Formula, Symmetry, System, measured, Method, Remark, Calculated band gap [eV]
yttrium oxytelluride (Y2O2Te), I4/mmm, "ε_[100] = -0.8%, uniaxial", -, PBEsol, -, 0.96
BaCo2N2 (101) surface, I4/mcm, 10.0 Å thick film, -, r2SCAN, -, 0.00
alpha-quartz silica, -, -, "band gap = 9.0 eV (quartz, approximate)", HSE06, -, 7.87
Ca2SiS4, P21/m, -, -, r2SCAN, -, 2.89
Rh8Au, I4/mmm, -, -, r2SCAN, -, 0.00
Hf3Pt5, Pbam, -, -, HSE06, -, 0.00
Y3Au3Bi4, I-43d, -, -, HSE06, -, 0.75
YAgSSe, Cmm2, +2.25% uniaxial strain along [010], -, r2SCANh, -, 1.87
PtCuO2, P2/m, -, -, mBEEF, -, 0.18
Cs3Dy2US6, C2/m, -, -, HSE06, 4f levels left out, 0.75
Y2MgSi2, P4/mbm, -, -, HSE06, -, 0.00
CePtSi, I41md, -, "band gap = 0 eV (a metal, no gap)", r2SCAN+rVV10, -, 0.00
Sc0.75Fe0.25F3, R-3c, disordered solid solution, -, HSE06, -, 5.66
MgPd3P16F48, F-43m, -, -, r2SCAN+rVV10, -, 0.00
NaCr2RhO8, C2/m, -, -, HSE06, -, 2.10
Sr2RhHfO6, C2/m, -, -, r2SCAN, -, 0.00
La2Pt7Al12, P-6, -, -, r2SCAN, -, 0.00
Ba2Ag2Cu2SeS3, Cm, -, -, HSE06, -, 2.06
C14H18Br2N2, P1, -, -, HSE06, -, 3.23
VSnS2Se2, Pm, "(100)-plane biaxial strain: +4.5%, cell clamped out of plane", -, rev-vdW-DF2, -, 0.00
FrNdZnSe3, Cmcm, -, -, r2SCAN+rVV10, 4f levels left out, 2.35
TbLuBr3, C2/m, -, -, HSE06, 4f levels left out, 1.25
C9H10N2S2, P-1, -, -, r2SCAN+rVV10, -, 2.40
BaAg2S2, P-3m1, -, -, LDA, -, 0.76